Simulation summary

Ga1 Ge1 Sb1 in No. 74; r²SCAN+rVV10; magnetic moment per formula unit: 0.00 μB
L12 CrPt₃; vdW-DF-cx; net magnetic moment: 2.69 μB/formula unit
Mo2 Nb1 Re1 Te8 in No. 25; rev-vdW-DF2; net magnetic moment: 0.00 μB/formula unit
Bi6 O12 Ru1 in No. 2; r2SCAN; magnetic moment per formula unit: 0.00 μB
B1 Cu1 Ni2 in No. 12; r2SCAN; magnetic moment per formula unit: 0.00 μB
In2 O5 V1 in No. 33; r²SCAN+U; magnetic moment: 1.00 μB per formula unit
Ag1 Ba2 K1 O4 in No. 123; r²SCAN+rVV10; magnetic moment: 0.00 μB/formula unit
Mn1 O3 Y1 in No. 167; PBE (remark: another spin order may be lower); total magnetic moment per formula unit: 4.00 μB
Co1 Cu2 Ge1 Te4 in No. 121; r2SCAN (remark: not the ground state); magnetic moment: 2.76 μB per formula unit
palmierite-type Ba₃V₂O₈; r²SCAN+U; magnetic moment per formula unit: 0.00 μB
Be1 Ge1 Te6 W2 in No. 2; r²SCAN+rVV10; total spin moment per formula unit: 0.00 μB
Ir2 La1 Sn2 in No. 139; LDA; total magnetic moment: 0.00 μB/formula unit
Ca2 Fe2 N3 in No. 12; r2SCAN; total magnetic moment per formula unit: 0.00 μB
Ba3Fe2PbO9 in P-3m1; mBEEF (remark: not the ground state); total magnetic moment: 8.00 μB/formula unit
Fe1 Li1 O8 Pt3 in No. 166; r2SCAN; net magnetisation per formula unit: 0.00 Bohr magnetons
YCo2In in Pmma; HSE06 (remark: other calculations of this phase find no net moment); magnetic moment: 3.69 μB per formula unit
Ni1 S6 Ta2 in No. 36; r²SCAN+rVV10; total spin moment per formula unit: 0.00 μB
As2 I12 Mg3 in No. 177; HSE06; magnetic moment per formula unit: 0.00 μB
Cl6 Mn1 Pb1 in No. 51; LDA (remark: another spin order may be lower); net magnetic moment: 3.74 μB/formula unit
Fe₃Al₂Si₃O₁₂ garnet; MS2 (remark: in its own antiferromagnetic order); magnetic moment: 0.00 μB/formula unit
Dy1 Mg3 in No. 225; PBE (remark: 4f moments left out); magnetic moment: 0.00 μB/formula unit
Ca2 Cu2 I1 in No. 166; r2SCAN; magnetic moment: 0.00 μB per formula unit
Zr4Fe2N in Fd-3m; r2SCAN; magnetic moment: 0.00 μB per formula unit
Se2 Tl1 Y1 in No. 194; r²SCAN+rVV10; net moment per formula unit: 0.00 μB